Computed values

1. NaSbSe$_{2}$ (#166): DFT (PBEsol) conventional cell volume (hexagonal axes) 304.0 Å³, number of formula units Z 3
2. Y2C2Te (Pnma): r²SCAN+rVV10 conventional cell volume (20 atoms) 399.0 Å³, volume per atom 19.95 Å³
3. HgGa$_{2}$Te$_{2}$ (#187): r²SCAN+rVV10 conventional cell volume 156.4 Å³, number of formula units Z 1
4. SrPtGe$_{2}$ (#166): DFT (LDA) conventional cell volume (hexagonal axes, 12 atoms) 249.3 Å³
5. PdPt$_{3}$Si$_{4}$ (#2): DFT (PBEsol) conventional cell volume 236.7 Å³, number of formula units Z 2, volume per atom 14.80 Å³
6. Ba$_{4}$SbTe$_{2}$Cl (#139): mBEEF conventional cell volume 691.6 Å³, number of atoms in the cell 16, volume per atom 43.22 Å³
7. Ta3WSi4C8 (I-4m2): DFT (PBEsol) conventional cell volume 387.9 Å³, number of formula units Z 2
8. W$_{2}$TeSe$_{3}$ (#187): r²SCAN+rVV10 conventional cell volume 262.6 Å³, number of formula units Z 2